First-principles data

## Be1 Os1 Pt7 Si3 [R3m, No. 160]
DFT-r2SCAN results
conventional cell volume (hexagonal axes): 535.0 Å³
number of formula units Z: 3
volume per atom: 14.86 Å³